Computed values

Formula; Theory; Remark; Result
1L PtSe2 on a Cr(110) electrode; r²SCAN+rVV10; the sheet didn't stay whole; "unrelaxed W_sep 2.24 J/m2; interface distance d 2.17 angstrom; contact work function 5.03 eV; change in E_vac after adding the 2D layer 0.0483 eV"
1L MoSe2 on a ZrN(100) electrode; r²SCAN+rVV10; -; "unrelaxed W_sep 1.04 J/m2; interface distance d 2.99 angstrom; contact work function 2.21 eV; change in E_vac after adding the 2D layer 1.90 eV"
1L TiS3 on an As(01-12) electrode; r²SCAN+rVV10; -; "unrelaxed W_sep 0.381 J/m2; interface distance d 3.329 angstrom; contact work function 4.646 eV; change in E_vac after adding the 2D layer 0.372 eV"
1L GeSe on a Ru(11-20) electrode; r²SCAN+rVV10; the sheet didn't stay whole; "unrelaxed W_sep 4.35 J/m2; contact work function 4.42 eV"
monolayer SnS2 on Ru(11-20); r²SCAN+rVV10; the sheet didn't stay whole; "unrelaxed W_sep 7.06 J/m2; interface distance d 1.24 angstrom; contact work function 4.44 eV; change in E_vac after adding the 2D layer 1.21 eV"
1L WSe2 on a Tl(0001) electrode; r²SCAN+rVV10; -; "unrelaxed W_sep 0.428 J/m2; interface distance d 3.27 angstrom; contact work function 3.56 eV; change in E_vac after adding the 2D layer 0.339 eV"
monolayer phosphorene on VTe2; r²SCAN+rVV10; -; "unrelaxed W_sep 0.313 J/m2; interface distance d 3.57 angstrom; contact work function 4.79 eV; change in E_vac after adding the 2D layer 0.100 eV"
1L phosphorene on a RuAl(110) electrode; r²SCAN+rVV10; the sheet didn't stay whole; "unrelaxed W_sep 3.95 J/m2; interface distance d 2.09 angstrom; contact work function 4.86 eV; change in E_vac after adding the 2D layer -0.459 eV"
monolayer WSSe (S side down) on Sn(100); r²SCAN+rVV10; -; "unrelaxed W_sep 0.380 J/m2; interface distance d 3.40 angstrom; contact work function 4.21 eV; change in E_vac after adding the 2D layer -0.434 eV"
monolayer Sb2Te3 on VTe2; r²SCAN+rVV10; -; "unrelaxed W_sep 0.276 J/m2; interface distance d 3.60 angstrom; contact work function 4.83 eV; change in E_vac after adding the 2D layer -0.0801 eV"
1L MoSi2N4 on a VS2 electrode; r²SCAN+rVV10; -; "unrelaxed W_sep 0.314 J/m2; interface distance d 3.266 angstrom; contact work function 5.772 eV; change in E_vac after adding the 2D layer -0.366 eV"
1L BiOCl on a Sb(0001) electrode; r²SCAN+rVV10; -; "unrelaxed W_sep 0.252 J/m2; interface distance d 2.994 angstrom; contact work function 4.480 eV; change in E_vac after adding the 2D layer 0.163 eV"
1L WSe2 on a Pd(110) electrode; r²SCAN+rVV10; -; "unrelaxed W_sep 1.399 J/m2; interface distance d 2.299 angstrom; contact work function 4.767 eV"
1L HfSe2 on a PdTe2 electrode; r²SCAN+rVV10; -; "unrelaxed W_sep 0.264 J/m2; interface distance d 3.425 angstrom; contact work function 4.790 eV; change in E_vac after adding the 2D layer 0.248 eV"
1L arsenene on a HfTe2 electrode; r²SCAN+rVV10; -; "unrelaxed W_sep 0.227 J/m2; interface distance d 3.59 angstrom; contact work function 4.88 eV; change in E_vac after adding the 2D layer -0.0330 eV"
1L Bi2Se3 on a TiN(100) electrode; r²SCAN+rVV10; -; "unrelaxed W_sep 0.782 J/m2; interface distance d 2.91 angstrom; contact work function 2.83 eV; change in E_vac after adding the 2D layer 1.57 eV"